DFT results

| compound | method | ρ_calc [g/cm³] | E_compound − E_competing phases [meV/atom] | atomization energy per atom [eV atom⁻¹] | total density of states (TDOS) at EF [per eV per atom] |
|---|---|---|---|---|---|
| CsCl-type HfCo | r2SCAN meta-GGA | 12.39 | -169 | 5.96 | 0.38 |